Computed values

At the spin-polarised G0W0@HSE06 level, CdNiF4 in P2/c (start: HSE06) shows a height of the lowest empty d state above the conduction band bottom from one-shot GW on top of HSE06 of 2.01 eV.